γ′-Ni3Al (Pm-3m, #221) was studied in r2SCAN+rVV10, where its total spin moment equals 0.89 μB per formula unit.